At the TM level, TlScS2 in P63/mmc shows a cell volume V (8 atoms) of 181.4 Å³.
At the DFT-r2SCAN level, ThPb in P63/mmc shows a conventional cell volume of 141.2 Å³, a number of atoms in the cell of 4 and a volume per atom of 35.31 Å³.
According to DFT-r2SCAN, Ga₂Nb in I4₁/amd has a volume of the conventional unit cell (24 atoms) of 386.2 Å³.
According to GFN1-xTB (tight binding), C₅Si₄Ta in R3m has a unit-cell volume (hexagonal axes) of 353.3 Å³, a number of atoms in the cell of 30 and a volume per atom of 11.78 Å³.
At the r2SCAN+D3(BJ)+SOC level, S₂TeY₂ in P3̄m1 shows a unit-cell volume of 131.1 Å³, a number of formula units Z of 1 and a volume per atom of 26.21 Å³.
According to SCAN, anatase HfO2 in I41/amd has a unit cell volume (12 atoms) of 163.9 Å³.
According to MACE-MPA-0 (machine-learned potential), Bi2PbSnO6 in R3 has a volume of the unit cell (hexagonal axes) of 491.7 Å³, a number of formula units Z of 3 and a volume per atom of 16.39 Å³.
According to DFT-PBEsol, BaSc₂Se₄ in Cmcm has a unit cell volume (Z = 4) of 698.3 Å³ and a volume per atom of 24.94 Å³.
At the r2SCAN+U level, Co2FeSbO6 in R3 shows a unit-cell volume (hexagonal axes) of 323.7 Å³ and a number of atoms in the cell of 30.
At the SevenNet-0 (machine-learned potential) level, AgKO₄Zn₃ in Cm shows a unit cell volume of 256.1 Å³ and a number of atoms in the cell of 18.
At the DFT-PBEsol level, Rb2K2ZnP2 in R3m shows a cell volume (hexagonal axes) of 741.1 Å³, a number of formula units Z of 3 and a volume per atom of 35.29 Å³.
According to DFT-PBE, WC-type niobium(III) nitride has a unit cell volume of 22.24 Å³ and a number of atoms in the cell of 2.
At the DFT-PBE level, Sn2Ge2TeO in P4mm shows a cell volume (Z = 1) of 138.3 Å³.
At the DFT-r2SCAN level, La₃Mg₂Pd₂Si₄ in Immm shows a cell volume (Z = 2) of 485.5 Å³ and a volume per atom of 22.07 Å³.
At the DFT-PBEsol level, LiTaO3 in P4/mbm shows a volume of the unit cell (Z = 2) of 113.1 Å³ and a volume per atom of 11.31 Å³.
At the DFT-PBEsol level, GeHfSiO6 in P2 shows a cell volume (Z = 1) of 164.9 Å³ and a volume per atom of 18.32 Å³.